According to DFT (r2SCAN), Ag2HgF5 (C2/c, No. 15) has a modulus of the Ag atomic spin moment with SO coupling of 0.29 μ_B. At the DFT (r2SCAN) level, Ac3NpO6Cl3 (P63/m, No. 176) shows a modulus of the Np atomic spin moment with SO coupling of 0.96 μ_B. At the DFT (r2SCAN) level, V2NiIr9 (P4/mmm, No. 123) shows a modulus of the Ni atomic spin moment with SO coupling of 0.36 μ_B. At the r2SCAN+U level, Li2Cu2TeO6 (C2/m, No. 12) shows a modulus of the Cu atomic spin moment with SO coupling of 0.68 μ_B. At the r2SCAN+rVV10 level, K2Y2NpSe6 (C2/m, No. 12) shows a modulus of the Np atomic spin moment with SO coupling of 2.89 μ_B. According to DFT (r2SCAN), CoInTaS3 (P21/m, No. 11) has a modulus of the Co atomic spin moment with SO coupling of 1.41 μ_B, a modulus of the Ta atomic spin moment with SO coupling of 0.15 μ_B and a net spin magnetisation including spin-orbit coupling of 1.23 μB per formula unit. At the r2SCAN+U level, Fr2Fe3F8 (C2/m, No. 12) shows a modulus of the Fe atomic spin moment with SO coupling of 3.47 μ_B and a net spin magnetisation including spin-orbit coupling of 11.99 μB per formula unit. According to DFT (r2SCAN), VPt3Zn2 (P4/mmm, No. 123) has a modulus of the V atomic spin moment with SO coupling of 1.58 μ_B. At the DFT (r2SCAN) level, EuIrIn4 (Pmma, No. 51) shows a modulus of the Eu atomic spin moment with SO coupling of 6.78 μ_B. At the r2SCAN+U level, Li3MnTaO6 (C2, No. 5) shows a modulus of the Mn atomic spin moment with SO coupling of 2.62 μ_B and a net spin magnetisation including spin-orbit coupling of 3.00 μB per formula unit. At the DFT (r2SCAN) level, Fe2Ni9Sb (P4/mmm, No. 123) shows a modulus of the Fe atomic spin moment with SO coupling of 3.23 μ_B. At the r2SCAN+rVV10 level, Rb3Tl2NpSe6 (C2/m, No. 12) shows a modulus of the Np atomic spin moment with SO coupling of 2.89 μ_B and a net spin magnetisation including spin-orbit coupling of 3.00 μB per formula unit. At the r2SCAN+U level, Ac2ZnCoO6 (R-3, No. 148) shows a modulus of the Co atomic spin moment with SO coupling of 1.09 μ_B. According to DFT (r2SCAN), Fe2CoPt9 (P4/mmm, No. 123) has a modulus of the Fe atomic spin moment with SO coupling of 3.57 μ_B and a modulus of the Co atomic spin moment with SO coupling of 2.35 μ_B. According to r2SCAN+rVV10, Cs2MnNp2Se6 (C2/m, No. 12) has a modulus of the Mn atomic spin moment with SO coupling of 4.46 μ_B and a modulus of the Np atomic spin moment with SO coupling of 2.87 μ_B. According to DFT (r2SCAN), Tl2Ag2NpS4 (C2/m) has a modulus of the Np atomic spin moment with SO coupling of 2.82 μ_B and a net spin magnetisation including spin-orbit coupling of 2.86 μB per formula unit. According to DFT (r2SCAN), Y6Co2Au (Immm) has a modulus of the Co atomic spin moment with SO coupling of 1.08 μ_B. According to DFT (r2SCAN), NiPt (C2/m, No. 12) has a modulus of the Ni atomic spin moment with SO coupling of 0.92 μ_B, a modulus of the Pt atomic spin moment with SO coupling of 0.36 μ_B and a net spin magnetisation including spin-orbit coupling of 1.20 μB per formula unit. At the DFT (r2SCAN) level, Cr2Rh3Ir4 (C2/m, No. 12) shows a modulus of the Cr atomic spin moment with SO coupling of 2.51 μ_B and a modulus of the Ir atomic spin moment with SO coupling of 0.11 μ_B. According to DFT (r2SCAN), RhPt12Zn3 (P4/mmm, No. 123) has a modulus of the Rh atomic spin moment with SO coupling of 0.85 μ_B. According to DFT (r2SCAN), Fr3KHg2F9 (P-3m1, No. 164) has a modulus of the Hg atomic spin moment with SO coupling of 0.16 μ_B and a net spin magnetisation including spin-orbit coupling of 0.97 μB per formula unit. According to r2SCAN+U+rVV10, MnSnI4 (C2/m, No. 12) has a modulus of the Mn atomic spin moment with SO coupling of 4.64 μ_B. According to DFT (r2SCAN), Fe6IrPt5 (Immm, No. 71) has a modulus of the Fe atomic spin moment with SO coupling of 3.31 μ_B. According to DFT (r2SCAN), Hf4TiCu (P4/mmm, No. 123) has a modulus of the Ti atomic spin moment with SO coupling of 1.12 μ_B. At the r2SCAN+U level, FrFeMo2O8 (P-3, No. 147) shows a modulus of the Fe atomic spin moment with SO coupling of 4.04 μ_B. According to DFT (r2SCAN), Hf2MnAu (P4/mmm, No. 123) has a modulus of the Hf atomic spin moment with SO coupling of 0.39 μ_B and a modulus of the Mn atomic spin moment with SO coupling of 3.20 μ_B. At the DFT (r2SCAN) level, K3Cm(PO4)2 (P21/m) shows an abs(ms) on Cm (SOC) of 6.24 μ_B. At the r2SCAN+rVV10 level, NaHfVSe4 (Cm, No. 8) shows a modulus of the V atomic spin moment with SO coupling of 1.81 μ_B. At the r2SCAN+U level, MnTa2O6 (P42/mnm, No. 136) shows a modulus of the Mn atomic spin moment with SO coupling of 4.20 μ_B. At the DFT (r2SCAN) level, Fe2Ni3Ir5 (C2/m, No. 12) shows a modulus of the Fe atomic spin moment with SO coupling of 3.17 μ_B. According to DFT (r2SCAN), MoPd5Au2 (I4/mmm, No. 139) has a modulus of the Mo atomic spin moment with SO coupling of 0.89 μ_B. At the r2SCAN+U+rVV10 level, Na3Tl3VBr8 (R-3m) shows a modulus of the V atomic spin moment with SO coupling of 2.62 μ_B and a net spin magnetisation including spin-orbit coupling of 3.00 μB per formula unit.